compound  symmetry  functional  remark  result
CuSr<sub>2</sub>O<sub>2</sub>ClI  No. 107  r2SCAN  -  volume of the conventional unit cell (14 atoms) 291.1 Å³
Sn<sub>2</sub>CdMgPb<sub>2</sub>Se<sub>6</sub>  No. 5  HSE06  -  cell volume 631.2 Å³; number of atoms in the cell 24
In<sub>3</sub>Ru  No. 136  rVV10  -  unit-cell volume (16 atoms) 378.4 Å³
Ag2MnV3S8  P213  r2SCAN+rVV10  -  unit-cell volume (56 atoms) 1034 Å³
Ta6Au5C4  R-3m  r2SCAN  -  cell volume V (hexagonal axes, 45 atoms) 649.8 Å³
monoclinic lithium metaborate  -  r2SCAN0  -  unit cell volume 144.8 Å³; number of atoms in the cell 16
TiC<sub>2</sub>O<sub>6</sub>  No. 21  optB88-vdW  -  unit cell volume (Z = 2) 209.2 Å³; volume per atom 11.62 Å³
MgGe<sub>2</sub>HfO<sub>5</sub>  No. 156  rVV10  -  volume of the conventional unit cell 138.0 Å³; number of formula units Z 1; volume per atom 15.33 Å³
SnPbMgTe<sub>3</sub>  No. 156  PBE0  -  cell volume (Z = 1) 185.7 Å³
antiperovskite ZnFe<sub>3</sub>C  -  CHGNet 0.3.0 (machine-learned potential)  -  unit cell volume 54.37 Å³; number of formula units Z 1
CuKFr<sub>2</sub>F<sub>6</sub>  No. 225  r2SCAN  -  cell volume V (Z = 4) 743.2 Å³
ZrHfAsP  No. 160  r2SCAN  -  unit-cell volume (hexagonal axes) 228.9 Å³; number of atoms in the cell 12
In<sub>4</sub>ScY<sub>3</sub>  No. 229  PBEsol  -  unit-cell volume (Z = 2) 393.1 Å³; volume per atom 24.57 Å³
KAuCl2  C2/m  PET-OMAD-S (machine-learned potential)  -  unit cell volume 298.0 Å³; number of atoms in the cell 8; volume per atom 37.25 Å³
Ir<sub>5</sub>Cr  No. 12  r2SCAN  -  unit cell volume 167.6 Å³; number of formula units Z 2; volume per atom 13.97 Å³
α-zinc pyrovanadate  -  r2SCAN+rVV10  -  unit cell volume 564.5 Å³; number of formula units Z 4
spinel Mn<sub>2</sub>CaO<sub>4</sub>  No. 141  r2SCAN+U  -  unit-cell volume (Z = 4) 347.2 Å³
ZrHfCN  No. 160  PET-OMat-S (machine-learned potential)  -  unit cell volume (hexagonal axes, Z = 3) 148.4 Å³
AlB2  P6/mmm  PET-OMAD-S (machine-learned potential)  -  volume of the unit cell 25.35 Å³; number of formula units Z 1; volume per atom 8.451 Å³
Ga<sub>3</sub>Mn<sub>4</sub>Mg  No. 166  r2SCAN  -  unit-cell volume (hexagonal axes, 24 atoms) 359.4 Å³
Th<sub>2</sub>CuPN<sub>2</sub>  No. 194  r2SCAN  -  volume of the conventional unit cell (12 atoms) 209.9 Å³
Ni<sub>2</sub>YGeAs  No. 107  PET-OMat-S (machine-learned potential)  -  volume of the conventional unit cell (Z = 2) 161.1 Å³
GaCu<sub>2</sub>ScO<sub>4</sub>  No. 164  MACE-MPA-0 (machine-learned potential)  -  cell volume V (Z = 1) 99.35 Å³
NbBiO<sub>5</sub>  No. 144  r2SCAN+rVV10  -  cell volume (Z = 6) 624.1 Å³
cubic perovskite rubidium tantalate  -  r2SCAN  -  volume of the unit cell (Z = 1) 65.60 Å³
LaAg<sub>2</sub>KTe<sub>4</sub>  No. 107  r2SCAN+rVV10  -  unit cell volume (16 atoms) 468.6 Å³; volume per atom 29.29 Å³
PtZrSn<sub>3</sub>S<sub>7</sub>  No. 107  PBEsol  -  unit cell volume (Z = 2) 547.8 Å³
AlPd<sub>6</sub>Ta  No. 123  SG4  -  cell volume V (8 atoms) 116.7 Å³
CaCs<sub>2</sub>I<sub>4</sub>  No. 139  LDA  -  unit cell volume (Z = 2) 653.0 Å³
MoTi<sub>2</sub>Sb  No. 123  optB88-vdW  -  volume of the unit cell 70.56 Å³; number of formula units Z 1; volume per atom 17.64 Å³
FeRbF<sub>6</sub>  No. 148  r2SCAN+U  -  unit cell volume (hexagonal axes, 24 atoms) 355.4 Å³
L12 Pt<sub>3</sub>Fe  No. 221  r2SCAN  not the ground state  conventional cell volume (Z = 1) 58.89 Å³